First-principles data

HSE06 predicts that monoclinic BeZnSi$_{2}$As$_{4}$ (space group #5) has a formation energy of -0.29 eV per atom. r²SCAN predicts that NaLiB4O7 (space group Fdd2) has a net spin moment of 0.00 μ_B/atom.